DFT results

## Mg-In-Ga compound Mg6InGa2 [Immm]
r²SCAN results
interband ε2 at 0.5 eV: 156
interband ε2 at 0.75 eV: 81
interband ε2 at 1 eV: 52
interband ε2 at 1.25 eV: 42
interband ε2 at 1.5 eV: 33
interband ε2 at 2 eV: 24

## V-W-Mo compound VW6Mo [P4/mmm]
r²SCAN results
interband ε2 at 0.5 eV: 21
interband ε2 at 0.75 eV: 24
interband ε2 at 1 eV: 29
interband ε2 at 1.25 eV: 32
interband ε2 at 1.5 eV: 32
interband ε2 at 2 eV: 23

## Nb-W-Pd compound Nb14WPd [Cmmm]
r²SCAN results
interband ε2 at 0.5 eV: 126
interband ε2 at 0.75 eV: 73
interband ε2 at 1 eV: 49
interband ε2 at 1.25 eV: 35
interband ε2 at 1.5 eV: 28
interband ε2 at 2 eV: 25

## Ba3Al2Si3 (barium aluminum silicide) [Cmcm]
r²SCAN results
interband ε2 at 3 eV: 19
interband ε2 at 5 eV: 6.0

## Sr-Pt-Al compound SrPtAl9 [P63/mmc]
r²SCAN results
interband ε2 at 3 eV: 20
interband ε2 at 5 eV: 4.0

## YMnGe (yttrium manganese germanide) [P4/nmm]
r²SCAN results
interband ε2 at 0.5 eV: 21
interband ε2 at 0.75 eV: 22
interband ε2 at 1 eV: 26
interband ε2 at 1.25 eV: 21
interband ε2 at 1.5 eV: 16
interband ε2 at 2 eV: 22

## Hf-Ag compound HfAg9 [C2/m]
r²SCAN results
interband ε2 at 3 eV: 7.9
interband ε2 at 5 eV: 5.2

## CaLaPdSi3 (calcium lanthanum palladium silicide) [Fmmm]
r²SCAN results
interband ε2 at 0.5 eV: 24
interband ε2 at 0.75 eV: 22
interband ε2 at 1 eV: 24
interband ε2 at 1.25 eV: 20
interband ε2 at 1.5 eV: 16
interband ε2 at 2 eV: 19

## Mn4CoIrSi2 (manganese cobalt iridium silicide) [P-4m2]
r²SCAN results
interband ε2 at 3 eV: 19
interband ε2 at 5 eV: 8.6

## Y4Se7 (yttrium selenide) [P-42m]
r²SCAN results
interband ε2 at 3 eV: 2.2
interband ε2 at 5 eV: 11

## V-Fe-Rh compound VFe4Rh [F-43m]
r²SCAN results
interband ε2 at 0.5 eV: 59
interband ε2 at 0.75 eV: 62
interband ε2 at 1 eV: 54
interband ε2 at 1.25 eV: 41
interband ε2 at 1.5 eV: 35
interband ε2 at 2 eV: 27

## Li2ScSbO [P4/mmm]
r²SCAN results
interband ε2 at 3 eV: 9.3
interband ε2 at 5 eV: 6.3

## Y2FeB (yttrium iron boride) [R3m]
r2SCAN+rVV10 results
interband ε2 at 3 eV: 7.5
interband ε2 at 5 eV: 5.3

## Ta2RhB2 [P4/mbm]
r²SCAN results
interband ε2 at 0.5 eV: 60
interband ε2 at 0.75 eV: 42
interband ε2 at 1 eV: 30
interband ε2 at 1.25 eV: 21
interband ε2 at 1.5 eV: 18
interband ε2 at 2 eV: 21

## Y-Mg-Ag compound YMgAg [P-62m]
r²SCAN results
interband ε2 at 3 eV: 6.5
interband ε2 at 5 eV: 5.3

## BaNiAs2 (barium nickel arsenide) [Fmm2]
r²SCAN results
interband ε2 at 3 eV: 8.3
interband ε2 at 5 eV: 7.7

## Y2PtCu3Ge4 [P-4m2]
r²SCAN results
interband ε2 at 3 eV: 12
interband ε2 at 5 eV: 8.9

## LaRu2AlC (lanthanum ruthenium aluminum carbide) [Cmcm]
r²SCAN results
interband ε2 at 0.5 eV: 46
interband ε2 at 0.75 eV: 31
interband ε2 at 1 eV: 35
interband ε2 at 1.25 eV: 32
interband ε2 at 1.5 eV: 25
interband ε2 at 2 eV: 20

## ErSnGe [Cmcm]
r²SCAN results
interband ε2 at 0.5 eV: 56
interband ε2 at 0.75 eV: 42
interband ε2 at 1 eV: 26
interband ε2 at 1.25 eV: 22
interband ε2 at 1.5 eV: 21
interband ε2 at 2 eV: 17

## La-Co-In compound La3Co2In3 [C2/m]
r²SCAN results
interband ε2 at 3 eV: 14
interband ε2 at 5 eV: 7.2

## Hf-Zr-Co compound HfZr2Co2 [P4/mbm]
r²SCAN results
interband ε2 at 0.5 eV: 62
interband ε2 at 0.75 eV: 51
interband ε2 at 1 eV: 50
interband ε2 at 1.25 eV: 50
interband ε2 at 1.5 eV: 39
interband ε2 at 2 eV: 24

## La-Pd-Ag-Ga compound La2Pd4AgGa3 [P-4m2]
r²SCAN results
interband ε2 at 3 eV: 7.9
interband ε2 at 5 eV: 6.1

## Pd3Ge (palladium germanide) [Pm-3m]
r²SCAN results
interband ε2 at 3 eV: 15
interband ε2 at 5 eV: 6.6

## BaCuGe2 (barium copper germanide) [R-3m]
r²SCAN results
interband ε2 at 3 eV: 14
interband ε2 at 5 eV: 6.4